DFT results

Fe$_{2}$RhIr$_{3}$ (Cmcm) | r2SCAN | volume of the conventional unit cell 325.9 Å³ | number of atoms in the cell 24